Calculated properties

## bixbyite yttrium oxide, hafnium dopant on an yttrium site paired with a hafnium dopant on an yttrium site
PBE0 results
charge-state transition level (2+/+) referenced to the VBM: 5.30 eV
charge-state transition level (+/0) referenced to the VBM: 5.41 eV
charge-state transition level (0/-) referenced to the VBM: 5.72 eV

## 2H-copper aluminum oxide (space group #194), fluorine dopant on an oxygen site
HSE results
charge-state transition level (+/0) referenced to the VBM: 2.81 eV
charge-state transition level (+/0) under the CBM: 0.68 eV
charge-state transition level (0/-) referenced to the VBM: 3.36 eV
charge-state transition level (0/-) under the CBM: 0.13 eV

## carlfriesite (CaO8Te3), carbon dopant on an oxygen site, site 8f at 0.1 0.24 0.12
HSE results
charge-state transition level (4+/2+) referenced to the VBM: 1.08 eV
charge-state transition level (4+/2+) under the CBM: 2.61 eV
charge-state transition level (2+/+) referenced to the VBM: 2.32 eV
charge-state transition level (2+/+) under the CBM: 1.38 eV

## Cd3MgTe4 (space group #38), interstitial cadmium
HSE results
remark: further charges may be stable
charge-state transition level (+/0) referenced to the VBM: 1.70 eV
charge-state transition level (+/0) under the CBM: 0.21 eV

## zircon (ZrSiO4), hydrogen interstitial
r²SCAN results
charge-state transition level (+/-) referenced to the VBM: 3.85 eV

## cubic ZnIn2S4 (space group Fd-3m), S vacancy
DD-RSH-CAM results
remark: further charges may be stable
charge-state transition level (2+/0) referenced to the VBM: 2.18 eV
charge-state transition level (2+/0) under the CBM: 0.59 eV

## ZnP4 (zinc tetraphosphide) (space group #92), carbon dopant on a phosphorus site, site 8b at 0.07 0.68 0.8
r2SCAN with HSE06 band edges results
remark: further charges may be stable
charge-state transition level (0/-) referenced to the VBM: 0.55 eV
charge-state transition level (0/-) under the CBM: 1.00 eV

## Be3Se4Zn (space group #215), vacancy on the beryllium sublattice
HSE results
charge-state transition level (-/2-) referenced to the VBM: 1.09 eV
charge-state transition level (-/2-) under the CBM: 2.47 eV

## HfSiO4 (hafnium silicate) (space group #141), hydrogen interstitial paired with a nitrogen dopant on an oxygen site
PBE0 results
remark: N_O–H_i(+6) may not be converged; the host may rearrange around N_O–H_i(+6)
charge-state transition level (6+/2+) referenced to the VBM: 0.99 eV

## argutite (germanium dioxide), hydrogen interstitial paired with a nitrogen dopant on an oxygen site
r²SCAN results
remark: N_O–H_i(+4) may not be converged
charge-state transition level (4+/+) referenced to the VBM: -0.90 eV

## AuBaLaSe2Te (space group #63), nitrogen dopant on a tellurium site
DD-RSH-CAM results
charge-state transition level (0/-) referenced to the VBM: 0.03 eV
charge-state transition level (0/-) under the CBM: 1.90 eV

## a-Ta2O5, carbon interstitial, mean over sites
HSE results
remark: this method failed its lab check; a learned potential made the glass
charge-state transition level (-/4-) referenced to the VBM: 3.88 eV
charge-state transition level (-/4-) under the CBM: 1.01 eV
charge-state transition level (2+/2-) referenced to the VBM: 3.82 eV
charge-state transition level (2+/2-) under the CBM: 1.06 eV
charge-state transition level (2+/4-) referenced to the VBM: 3.87 eV
charge-state transition level (2+/4-) under the CBM: 1.02 eV